crystal & space group & theory & result \\
\hline
Ti2TaNbNi4Al8 & Fmm2 & RPBE & cell volume V 957.0 Å³; number of formula units Z 4; volume per atom 14.95 Å³ \\
CaAl2Si2-type BaMg$_{2}$As$_{2}$ & - & PBEsol & cell volume V (Z = 1) 132.1 Å³ \\
monoclinic SiGe & P2$_{1}$/m & GFN1-xTB (tight binding) & cell volume V 184.9 Å³; number of formula units Z 4 \\
trigonal PSI & P3m1 & PET-OMat-S+D3(BJ) (machine-learned potential) & cell volume V (3 atoms) 72.41 Å³; volume per atom 24.14 Å³ \\
tetragonal PbGe$_{9}$ & I$\bar{4}$m2 & r²SCAN+rVV10 & cell volume V (20 atoms) 484.0 Å³ \\
orthorhombic Mg$_{2}$HgSe$_{2}$Te & Cmc2$_{1}$ & PBEsol & cell volume V 696.5 Å³; number of atoms in the cell 24; volume per atom 29.02 Å³ \\
rock-salt MgSe & Fm-3m & PBE & cell volume V (Z = 4) 166.7 Å³ \\
triclinic InSb$_{3}$O$_{6}$(PO$_{4}$)$_{2}$ & P1 & r²SCAN+rVV10 & cell volume V (20 atoms) 230.6 Å³ \\
monoclinic tungstic oxide (WO$_{3}$) & P2$_{1}$/c & r²SCAN+rVV10 & cell volume V 203.7 Å³; number of atoms in the cell 16; volume per atom 12.73 Å³ \\
monoclinic Tm(SeO$_{3}$)F & P2$_{1}$/c & r2SCAN & cell volume V (24 atoms) 310.6 Å³ \\
cubic Mg$_{7}$CdSi$_{4}$ & P$\bar{4}$3m & PBEsol & cell volume V 252.4 Å³; number of formula units Z 1; volume per atom 21.03 Å³ \\
monoclinic MgTa$_{2}$S$_{6}$ & C2/m & PBEsol & cell volume V (Z = 2) 450.5 Å³ \\
Na2In2AsP & P-1 & PBEsol & cell volume V 307.9 Å³; number of atoms in the cell 12 \\
monoclinic Ag$_{8}$InGa$_{7}$O$_{16}$ & C2/m & r²SCANh & cell volume V 780.8 Å³; number of atoms in the cell 64 \\
trigonal TiVN & P3m1 & r2SCAN & cell volume V (3 atoms) 33.81 Å³; volume per atom 11.27 Å³ \\
tetragonal In$_{5}$AsSb$_{4}$ & I$\bar{4}$m2 & PET-OMAD-S (machine-learned potential) & cell volume V 665.5 Å³; number of atoms in the cell 20; volume per atom 33.28 Å³ \\
orthorhombic indium oxide bromide (InOBr) & Pmmn & optB86b-vdW & cell volume V (Z = 2) 129.9 Å³ \\
TiCo2Ta & P4/mmm & PBEsol & cell volume V 53.38 Å³; number of formula units Z 1 \\
monoclinic Mg$_{2}$MnV$_{2}$O$_{8}$ & C2/c & PBE+U & cell volume V (52 atoms) 561.6 Å³ \\
orthorhombic Ag$_{5}$F$_{3}$I$_{2}$ & Immm & MACE-MPA-0+D3(BJ) (machine-learned potential) & cell volume V (Z = 2) 387.1 Å³ \\
Rb2AlH5 & P4/mmm & r2SCAN & cell volume V 138.8 Å³; number of formula units Z 1; volume per atom 17.35 Å³ \\
La2Pt4ZnAl3 & P-4m2 & r2SCAN & cell volume V 194.9 Å³; number of formula units Z 1 \\
beta-indium(II) selenide & P6$_{3}$/mmc & PET-OMat-S+D3(BJ) (machine-learned potential) & cell volume V (8 atoms) 236.2 Å³; volume per atom 29.53 Å³ \\
Ag4Se3 & I41/amd & HISS & cell volume V (Z = 4) 788.7 Å³ \\